When KAu(IO3)4 (C2) is calculated with r²SCAN, the density is 5.31 g/cm³, the energy above competing phases is -6 meV/atom and the cohesive energy is 2.87 eV/atom.
When MgSnN2 (magnesium tin nitride) (R-3m) is calculated with PET-OMat-S (machine-learned potential), the shear modulus (Hill average) is 109.1 GPa, the Young's modulus (Hill average) is 263.1 GPa, the elastic constant C11 is 346.1 GPa, the elastic constant C12 is 83.12 GPa, the elastic constant C13 is 43.19 GPa and the elastic constant C33 is 315.2 GPa.
When CaSc2Sn2 (P4mm) is calculated with PET-OMAD-S (machine-learned potential), the lowest optical phonon at the zone centre (negative if imaginary) is 78.40 cm⁻¹.
We ran VASP (LAK) on CdS on Ga3InAs4 at +0.8% strain, anion first (remark: positive if it keeps its carrier in the second material) and found that its valence band offset is 0.999 eV and its conduction band offset is 0.121 eV.
We ran r²SCAN on FePtNi2 (R-3m) and found that its density of states within about 0.2 eV of the Fermi level is 0.972 states/eV per atom, its mean Fermi velocity is 3.524 10⁵ m/s, its spin polarisation near the Fermi level is -69.18 % and its largest spin moment on one atom is 2.989 μB.
When Zr5Sb3 (P63/mcm) (no spin) is calculated with r2SCAN+rVV10, the formation energy is -0.79 eV/atom.
When BaB2O4 (BBO) (Pbcn) is calculated with r2SCAN+rVV10, the shear modulus is 31 GPa and the Young's modulus is 80 GPa. Measurements on BaB2O4 (β, R3) find a shear modulus of 11 GPa and a Young's modulus of 30 GPa.
We ran G0W0 with spin-orbit coupling on Cs2RbSbO3 (P2_13) and found that its computed band gap is 5.32 eV.